formula & space group & method & result \\
\hline
BaCaRu2O6 & No. 225 & MACE-MPA-0 (machine-learned potential) & cell volume 513.0 Å³; number of atoms in the cell 40 \\
Ta5VN10 & No. 38 & DFT (PBEsol) & cell volume (32 atoms) 394.5 Å³ \\
Ta2MoMn & No. 123 & MACE-MPA-0 (machine-learned potential) & cell volume (4 atoms) 63.19 Å³ \\
Li2Nd2CS2 & No. 166 & DFT (PBE) & cell volume (hexagonal axes) 399.2 Å³; number of atoms in the cell 21 \\
Sc5Ag3 & No. 123 & DFT (r2SCAN) & cell volume 169.6 Å³; number of formula units Z 1; volume per atom 21.20 Å³ \\
Sc2Se2Te & No. 160 & MACE-MPA-0+D3(BJ) (machine-learned potential) & cell volume (hexagonal axes, 15 atoms) 364.8 Å³ \\
Mo2Sn2Se7S & No. 6 & r2SCAN+rVV10 & cell volume (12 atoms) 279.9 Å³ \\
Cs2LiScCl6 & No. 225 & DFT (r2SCAN) & cell volume (40 atoms) 1086 Å³; volume per atom 27.16 Å³ \\
Mn2CuCoSn2 & No. 187 & DFT (PBE) & cell volume (6 atoms) 92.78 Å³; volume per atom 15.46 Å³ \\
TbBe13 & No. 226 & DFT (r2SCAN) & cell volume 1060 Å³; number of formula units Z 8; volume per atom 9.460 Å³ \\
Hf2O2(CO3)F2 & Amm2 & hybrid DFT (HSE06) & cell volume 340.4 Å³; number of atoms in the cell 20 \\
Ti2V2Mn & No. 69 & PET-OMat-S (machine-learned potential) & cell volume 282.9 Å³; number of formula units Z 4; volume per atom 14.14 Å³ \\